According to HSEsol, scheelite-type sodium periodate has a volume of the unit cell (Z = 4) of 327.4 Å³.
According to PET-MAD-S 1.6 (machine-learned potential), zinc tungstate (space group P2/c) has a unit-cell volume (Z = 2) of 131.2 Å³.
At the PBE level, K2 Na8 O5 (space group I4/mmm) shows a volume of the unit cell of 466.5 Å³, a number of atoms in the cell of 30 and a volume per atom of 15.55 Å³.
According to r2SCAN+rVV10, Co2 Nb1 Pt1 (space group I-4m2) has a unit cell volume of 107.4 Å³, a number of formula units Z of 2 and a volume per atom of 13.42 Å³.
At the r2SCAN level, Mn3B10 (space group C2/m) shows a volume of the conventional unit cell (52 atoms) of 382.2 Å³.
According to BEEF-vdW, Cd1 Se2 Sn1 (space group P4/mmm) has a volume of the conventional unit cell (4 atoms) of 105.8 Å³.
At the MACE-MPA-0 (machine-learned potential) level, Ag6 N2 O6 S1 Se1 (space group R3) shows a volume of the conventional unit cell (hexagonal axes) of 743.9 Å³ and a number of atoms in the cell of 48.
According to PET-MAD-S 1.6 (machine-learned potential), Se3 Te1 Y2 (space group P-4m2) has a cell volume V (6 atoms) of 146.6 Å³.
At the r2SCAN level, Ba1 Sn2 Zn1 (space group Cmcm) shows a unit cell volume of 466.2 Å³, a number of atoms in the cell of 16 and a volume per atom of 29.14 Å³.
According to r2SCAN, WAlP (space group I4mm) has a volume of the conventional unit cell (6 atoms) of 83.46 Å³.
According to r2SCAN+U, BaFe12O19 (space group P63/mmc) has a cell volume of 702.1 Å³, a number of atoms in the cell of 64 and a volume per atom of 10.97 Å³.
According to PET-OMat-S (machine-learned potential), RuCu7 (space group Fm-3m) has a unit cell volume (32 atoms) of 390.9 Å³ and a volume per atom of 12.21 Å³.
According to PET-OMat-S (machine-learned potential), Ba1 Mo3 Te3 (space group P6_3/m) has a unit-cell volume (14 atoms) of 377.3 Å³.
At the r2SCAN+rVV10 level, Hf1 Se4 Sn1 (space group P2/m) shows a unit-cell volume of 155.9 Å³, a number of atoms in the cell of 6 and a volume per atom of 25.98 Å³.
According to r2SCAN+U, K2 Mo1 Na1 O4 (space group I-4) has a unit-cell volume (Z = 2) of 277.9 Å³.
At the HSE06+D3 level, Mo2 Te6 W1 (space group Cm) shows a cell volume of 415.8 Å³ and a number of atoms in the cell of 18.